DFT results

| formula | space group | functional | result | lab value |
|---|---|---|---|---|
| Ba2Pd6ZnBi | C2/m | r2SCAN | energy above the hull (EAH) 85 meV/atom; atomisation energy per atom 3.77 eV atom⁻¹; D(EF) 0.43 per eV per atom; band-structure Sommerfeld coefficient γ_band 10.2 mJ/(mol K²); D_calc 8.42 g cm⁻³; formation energy with SOC -0.513 eV atom⁻¹ | - |
| VMnRuAl | F-43m | r2SCAN | energy above the hull (EAH) 86 meV/atom; atomisation energy per atom 4.90 eV atom⁻¹; D(EF) 0.54 per eV per atom; band-structure Sommerfeld coefficient γ_band 5.12 mJ/(mol K²); D_calc 7.50 g cm⁻³ | - |
| MoCo | R-3m | r2SCAN | energy above the hull (EAH) 97 meV/atom; atomisation energy per atom 5.08 eV atom⁻¹; D(EF) 0.89 per eV per atom; band-structure Sommerfeld coefficient γ_band 4.20 mJ/(mol K²); D_calc 9.90 g cm⁻³ | - |
| LaPt2Au4 | I4/mmm | r2SCAN | energy above the hull (EAH) 96 meV/atom; atomisation energy per atom 4.65 eV atom⁻¹; D(EF) 0.38 per eV per atom; band-structure Sommerfeld coefficient γ_band 6.23 mJ/(mol K²); D_calc 16.31 g cm⁻³; formation energy with SOC -0.507 eV atom⁻¹ | - |
| Sr2MgRh4As3 | P-4m2 | r2SCAN | energy above the hull (EAH) 41 meV/atom; atomisation energy per atom 4.38 eV atom⁻¹; D(EF) 0.59 per eV per atom; band-structure Sommerfeld coefficient γ_band 13.8 mJ/(mol K²); D_calc 7.41 g cm⁻³ | - |
| Ba8AgZn2 | C2/m | r2SCAN | energy above the hull (EAH) 50 meV/atom; atomisation energy per atom 2.09 eV atom⁻¹; D(EF) 1.04 per eV per atom; band-structure Sommerfeld coefficient γ_band 26.8 mJ/(mol K²); D_calc 4.49 g cm⁻³ | - |
| CuAu-type NiPt | - | r2SCAN | energy above the hull (EAH) 0.0 meV/atom; atomisation energy per atom 5.30 eV atom⁻¹; D(EF) 1.01 per eV per atom; band-structure Sommerfeld coefficient γ_band 4.74 mJ/(mol K²); D_calc 16.06 g cm⁻³; formation energy with SOC -0.124 eV atom⁻¹ | Pt0.5Ni0.5 (alloy, Fm-3m): formation enthalpy = -0.09601 eV/atom (298 K, solid solution, from solid Pt and Ni); Pt0.5Ni0.5 (alloy, disordered fcc, Fm-3m): Sommerfeld coefficient = 12.81 mJ/(mol K²) (polycrystal, disordered, low-temperature specific heat) |
| AgSe2 | C2/m | r²SCAN+rVV10 | energy above the hull (EAH) 38 meV/atom; atomisation energy per atom 2.91 eV atom⁻¹; D(EF) 0.17 per eV per atom; band-structure Sommerfeld coefficient γ_band 1.17 mJ/(mol K²); D_calc 6.35 g cm⁻³ | - |
| Sc2OsZn | P4/mmm | r2SCAN | energy above the hull (EAH) 0.0 meV/atom; atomisation energy per atom 4.91 eV atom⁻¹; D(EF) 0.51 per eV per atom; band-structure Sommerfeld coefficient γ_band 4.80 mJ/(mol K²); D_calc 8.17 g cm⁻³; formation energy with SOC -0.491 eV atom⁻¹ | - |
| Cu5NiS4 | Pmmn | r2SCAN | energy above the hull (EAH) 64 meV/atom; atomisation energy per atom 3.83 eV atom⁻¹; D(EF) 0.40 per eV per atom; band-structure Sommerfeld coefficient γ_band 9.4 mJ/(mol K²); D_calc 5.38 g cm⁻³ | - |
| Sr2Au4SnSb3 | P-4m2 | r²SCAN+rVV10 | energy above the hull (EAH) 58 meV/atom; atomisation energy per atom 3.68 eV atom⁻¹; D(EF) 0.34 per eV per atom; band-structure Sommerfeld coefficient γ_band 8.0 mJ/(mol K²); D_calc 9.53 g cm⁻³; formation energy with SOC -0.584 eV atom⁻¹ | - |
| BiNb6S8 | P-3 | r2SCAN | energy above the hull (EAH) 84 meV/atom; atomisation energy per atom 5.43 eV atom⁻¹; D(EF) 0.33 per eV per atom; band-structure Sommerfeld coefficient γ_band 11.6 mJ/(mol K²); D_calc 6.21 g cm⁻³; formation energy with SOC -1.164 eV atom⁻¹ | - |